| crystal | space group | case | theory | remark | result | lab value |
|---|---|---|---|---|---|---|
| intermetallic Zr$_{3}$NiRu$_{2}$Ga$_{3}$ | P$\bar{6}$2m, hexagonal | - | r²SCAN | - | mean Bader basin volume (Zr) 13.7 Å³; mean Bader basin volume (Ni) 15.3 Å³; mean Bader basin volume (Ru) 21.6 Å³; mean Bader basin volume (Ga) 16.1 Å³ | - |
| Ca3MgSn12 | P4/mmm | - | r²SCAN | - | resistivity times mean free path along worst axis 21.2 ×10⁻¹⁶ Ω m² | - |
| intermetallic TiNb$_{5}$Mn$_{6}$ | Immm, orthorhombic | - | r²SCAN | - | states at the Fermi level 0.33 per eV per atom | - |
| CsAgSrBr4 | P21/m | - | HSE | - | theoretical band gap 4.17 eV | - |
| Ca$_{5}$N$_{2}$S$_{2}$ | C2/m, monoclinic | - | r²SCAN | - | quadrupole coupling size (S) 4.74 MHz; highest NQR line (S) 2.37 MHz | - |
| cesium lithium scandium iodide (CsLi$_{2}$ScI$_{6}$) | R$\bar{3}$, rhombohedral | - | r2SCAN+rVV10 | - | hole mass (in the ab plane) 1.2 m_e | - |
| vanadium nickel silicide (V$_{2}$NiSi$_{2}$) | C2/m, monoclinic | Cu$_{\mathrm{Ni}}$ center, 1 of 6 replaced | LDA | - | density of states within about 0.4 eV of the Fermi level 0.686 states/eV per atom | - |
| magnesium hafnium nitride (MgHfN$_{2}$) | I4$_{1}$/amd, tetragonal | electron transport | r2SCAN+SOC | - | Seebeck coefficient at 600 K (doping 1e+18 per cm³) -457 μV/K; Seebeck coefficient at 600 K (doping 1e+19 per cm³) -263 μV/K; Seebeck coefficient at 600 K (doping 1e+20 per cm³) -99 μV/K | - |
| tetragonal LaNbO$_{4}$ | - | - | r2SCAN shifted to the HSE06 gap | - | refractive index at long wavelengths 2.06; electronic permittivity 4.23; refractive index at 589 nm 2.10; birefringence at long wavelengths 0.057; birefringence at 589 nm 0.062; Abbe number 37 | LaNbO4 (fergusonite, C2/c): refractive index = 2.094 (single crystal, middle principal value) |
| sodium calcium neptunium bromide (NaCaNpBr$_{6}$) | P$\bar{3}$1c, trigonal | - | r2SCAN+rVV10 shifted to the HSE06 gap | - | refractive index at 589 nm (across c) 1.81; refractive index at 589 nm (along c) 1.76 | - |
| pyrite-type ZnS$_{2}$ | - | - | r²SCAN | - | electrons per atom (filled shells, Zn 3d) 10; band centre from the valence band top (filled shells, Zn 3d) -6.97 eV; electrons per atom (filled shells, S 3p) 4.7; band centre from the valence band top (filled shells, S 3p) -4.04 eV | - |
| intermetallic Y$_{3}$Pd$_{2}$Sn$_{3}$ | P$\bar{6}$2m, hexagonal | (10$\bar{1}$0) surface, 19.6 Å thin film | GGA-PBEsol | doubtful | density of states within about 0.2 eV of the Fermi level 0.597 states/eV per atom | - |
| F-43m BeTe(110) on F-43m InP(110) | - | - | r2SCAN+rVV10 with HSE06 band edges | - | valence offset (film less substrate) 0.03 eV; conduction offset (film less substrate) 1.04 eV | - |
| lanthanum indium sulfide (LaInS$_{3}$) | Pnma, orthorhombic | Cr$_{\mathrm{In}}$ center | HSE | - | transition level above valence band (+2/0) 0.68 eV; transition level below conduction band (+2/0) 1.11 eV; transition level above valence band (0/-1) 1.59 eV; transition level below conduction band (0/-1) 0.20 eV | - |
| intermetallic ZrPt | Pnma, orthorhombic | - | r²SCAN | - | colour CIELAB (L*) 76; colour CIELAB (a*) -1; colour CIELAB (b*) 6; colour CIELAB (C*) 6 | - |
| Eu$_{2}$(SO$_{4}$)$_{3}$ | R$\bar{3}$c, rhombohedral | - | r²SCAN | - | field gradient Vzz (S) 0.45 ×10²¹ V/m²; field gradient's asymmetry (S) 0.18; quadrupole coupling size (S) 0.754 MHz; highest NQR line (S) 0.379 MHz | - |